Computed values

Calculations on LaB3O6 [C2] with HSE06 hybrid DFT yield a cell volume V of 225.2 Å³ and a number of atoms in the cell of 20. Calculations on Ni<sub>4</sub>Bi<sub>13</sub>I<sub>6</sub> [Immm, no. 71] with r2SCAN+rVV10 yield a cell volume V (46 atoms) of 1536 Å³. Calculations on BAl<sub>3</sub>Sb<sub>2</sub>As<sub>2</sub> [Amm2, no. 38] with DFT (PBEsol) yield a cell volume V of 371.9 Å³ and a number of atoms in the cell of 16. Calculations on Ba<sub>2</sub>ZrTiN<sub>4</sub> [P4mm, no. 99] with r2SCAN meta-GGA yield a cell volume V of 137.0 Å³ and a number of atoms in the cell of 8. Calculations on Na<sub>4</sub>Ba<sub>3</sub>SrAs<sub>4</sub> [P-43m, no. 215] with HSE06 hybrid DFT yield a cell volume V of 407.7 Å³ and a number of formula units Z of 1. With r2SCAN meta-GGA, we obtain for Pb<sub>2</sub>ZrSnO<sub>6</sub> [Amm2, no. 38] a cell volume V of 285.4 Å³ and a number of formula units Z of 2. With r2SCAN+rVV10, we obtain for CdZnSSe [P-6m2] a cell volume V of 155.8 Å³ and a number of formula units Z of 2. With DFT (PBE), we obtain for TiPtSi2 [Pmn21] a cell volume V of 116.9 Å³, a number of formula units Z of 2 and a volume per atom of 14.62 Å³.